Computed values

Within sX-LDA, the (11-20) surface of Ga2AlBAs4 (space group #160) (3.9 Å thin film) is found to have a theoretical minimum vertical band gap of 2.122 eV. Within r²SCAN, Mg7Ga5 (space group #12) is found to have a ρλ figure of merit along the worst transport axis of 13.6 ×10⁻¹⁶ Ω m². WS2(0001) grown on BaPbO3(110) was studied in r²SCAN+rVV10 with HSE06 band edges, where its VBM of WS2 relative to BaPbO3 equals 1.40 eV and its CBM of WS2 relative to BaPbO3 equals 2.39 eV. Within r²SCAN with spin–orbit coupling, Ni4Pd5Pt2 (space group #12) is found to have a local orbital moment on Pt with [1 0 −0.16] as the spin quantisation axis of 0.110 μ_B and a Pt orbital magnetic moment (spin quantization axis along b) of 0.114 μ_B. NiAl3 (space group #12) (uniaxial strain ∥ [100]: +2%, transverse dimensions constant) was studied in MEAM (force field), where its E_strained − E_unstrained equals 6.331 meV/atom and its uniaxial stress (tension positive) equals 3.179 GPa. BeSiN2(010) on a KLaTe2(10-14) substrate was studied in r²SCAN+rVV10, where its W_sep equals 1.04 J/m^2, its shortest interatomic distance across the interface equals 2.58 Å and its dipole potential step across the interface equals 1.19 eV. An In vacancy (V_In) in In2Te5(I) (at (0.01, 0.38, 0.17) on Wyckoff site 4a, growth optimized to form this defect) was studied in r²SCAN+rVV10 with HSE06 band edges, where its ΔEf(q = -1) with the Fermi energy at the VBM equals 1.81 eV. Within HSE, KMnZrSe3 (space group #63) is found to have a theoretical energy gap for one spin direction of 1.60 eV. non-crystalline Si0.5Al0.32Li0.18O1.57 was studied in r²SCAN+rVV10 (remark: a learned potential made the glass), where its volumetric mass density equals 2.426 g/cm^3, its elastic modulus equals 75.280 GPa, its average coordination number of the cations equals 4.021, its bond length (mean) equals 1.740 Å and its formation energy per atom (E_form) equals -2.983 eV/atom. Within r²SCAN, Ga5As3S3 (space group #25) is found to have an E_hull of 20 meV/atom, a cohesive energy (E_coh) of 3.48 eV/atom and a ρ_calc of 4.42 g/cm^3. Within HSE, LaLuCo2Si2 (space group Imma) is found to have a volume per atom of 18.5 Å3/atom. Within r²SCAN, HfZr2IrAu2In3 (space group #38) is found to have a volume-normalised absorption cross-section of a small spherical particle in water over 400–700 nm of 14 μm²/μm³ and a volume-normalised absorption cross-section of a small spherical particle in water over 700–1350 nm of 5.1 μm²/μm³. Sr substituting for Ba (site 2 of 2) in Ba3Sc2BiO9 (space group P-3m1) (1 in 6) was studied in GGA-PBEsol, where its substitutional energy equals 0.23 eV. Within r²SCAN, the (10-10) surface of SrAu5 (space group #191) (top layer a half layer of Au, then SrAu) is found to have a vacuum work function of 3.86 eV. The (10-11) surface of LaScGa2Al2 (space group P-3m1) (ending in Ga over Al) was studied in r²SCAN, where its vacuum work function equals 4.00 eV. Within HSE12, the (100) surface of Ti2MoAl3 (space group Cmmm) (4.1 Å film) is found to have an electronic DOS in a window of about ±0.2 eV centered on the Fermi energy of 0.425 states/eV per atom. CuScS2(11-20) on an Ag2SiS3(10-1) substrate was studied in r²SCAN+rVV10, where its W_sep equals 0.590 J/m^2, its shortest interatomic distance across the interface equals 2.23 Å and its dipole potential step across the interface equals -0.568 eV. non-crystalline Hf0.51Sc0.3Sr0.19O1.66 was studied in r²SCAN with HSE06's shift (remark: a learned potential made the glass), where its theoretical Eg (Tauc) equals 5.422 eV and its n at 633 nm equals 2.012. RbNaBa2P2 (space group P-4m2) was studied in GGA-PBEsol (remark: without LO-TO splitting), where its ω_max(Γ) equals 213 1/cm. ScAgSn (space group #189) was studied in r²SCAN, where its elastic shear modulus equals 42.0 GPa, its Young's modulus E equals 108 GPa, its Poisson ratio equals 0.29, its ρ_calc equals 7.05 g/cm^3, its bulk modulus under hydrostatic loading equals 87.0 GPa and its universal anisotropy equals 0.17. Within r²SCAN with HSE06 band edges, a Si vacancy (V_Si) in FeSi4P4 (space group #1) (at (0.85, 0.97, 0.7) on Wyckoff site 1a, growth optimized to form this defect) (remark: further charges may be stable) is found to have a formation energy with the Fermi level at midgap of 2.72 eV. Zr3Pd4Bi4 (space group #121) was studied in r²SCAN shifted to the HSE06 gap, where its static index of refraction (electronic only) equals 4.44, its electronic part of the relative permittivity (εel) equals 19.7, its n(589 nm) equals 5.02, its optical birefringence (λ → ∞) equals 0.065, its birefringence at 589 nm equals 1.154 and its energy at which direct absorption first reaches 1 per micrometre equals 1.28 eV. Rb3AsCl7 (space group #127) was studied in r²SCAN+rVV10, where its volume per atom equals 29.3 Å3/atom. In experiments on Rb2U2O7 (phase not stated), the formation enthalpy is -3232 kJ/mol (298.15 K, solution calorimetry). Within r²SCAN, Rb2U2O7 (space group #14) is found to have an E_hull of 12 meV/atom, a cohesive energy (E_coh) of 5.99 eV/atom, a ρ_calc of 6.41 g/cm^3 and a ΔEf with SOC of -3.084 eV/atom.